Computed values

Crystal; Symmetry; Functional; Energy above hull [meV/atom]; Cohesive energy [eV/atom]; States at Fermi level [per eV per atom]; Unenhanced Sommerfeld coefficient [mJ/(mol K²)]; Density [g/cm³]; Formation energy with spin-orbit coupling [eV/atom]
Sc2FeAu; P4/mmm, tetragonal; r2SCAN; 126; 4.45; 0.91; 8.52; 7.99; -0.438